Calculated properties

When Mg2CeLa (space group Fm-3m, no. 225) is calculated with r²SCAN+rVV10 (remark: another spin order may be lower), the magnetic moment is 1.11 μB/formula unit.

When Na2Ni(CO3)(PO4) (space group P1, no. 1) is calculated with r²SCAN+U, the total magnetic moment is 1.00 μB per formula unit.

When CaTi2SnO6 (space group Pmc21, no. 26) is calculated with r2SCAN meta-GGA, the total spin moment per formula unit is 0.00 μB.

When Au2AsP2 (space group C2/m, no. 12) is calculated with r2SCAN meta-GGA, the total magnetic moment is 0.00 μB per formula unit.